DFT results

[r²SCAN] CsTcF6 (R-3m): average Bader charge of Cs = 0.97 e, average Bader charge of Tc = 2.72 e, average Bader charge of F = -0.61 e
[r²SCAN] Mg₂PdGa₃ (Pmm2, No. 25): average Bader charge of Mg = 1.60 e, average Bader charge of Pd = -1.40 e, average Bader charge of Ga = -0.60 e
[r2SCAN+rVV10] KInHfTe3 (P21/m): average Bader charge of K = 0.79 e, average Bader charge of In = 0.49 e, average Bader charge of Hf = 1.84 e, average Bader charge of Te = -1.04 e
[r2SCAN+U] CsTl₂NpCl₆ (P2₁/c, No. 14): average Bader charge of Cs = 0.89 e, average Bader charge of Tl = 0.76 e, average Bader charge of Np = 2.11 e, average Bader charge of Cl = -0.75 e
[r2SCAN+rVV10] Cs2KScAt6 (Fm-3m): average Bader charge of Cs = 0.86 e, average Bader charge of K = 0.78 e, average Bader charge of Sc = 1.75 e, average Bader charge of At = -0.71 e
[r2SCAN+rVV10] C₁₆H₁₂Br₂CuN₄ (P1̄, No. 2): average Bader charge of Cu = 1.02 e, average Bader charge of C = 0.21 e, average Bader charge of N = -1.10 e, average Bader charge of H = 0.10 e, average Bader charge of Br = -0.64 e
[r²SCAN] Ti₆IrAs₂ (P6̄2m, No. 189): average Bader charge of Ti = 1.11 e, average Bader charge of Ir = -2.80 e, average Bader charge of As = -1.94 e
[r2SCAN+U+rVV10] K2TlTiBr6 (P-1): average Bader charge of K = 0.87 e, average Bader charge of Tl = 0.69 e, average Bader charge of Ti = 1.81 e, average Bader charge of Br = -0.71 e